First-principles data

Task: estimate the PET-OMat-S (machine-learned potential) result for InGa5N4As2 in P1, triclinic.
Answer: unit-cell volume 189.1 Å³ and number of formula units Z 1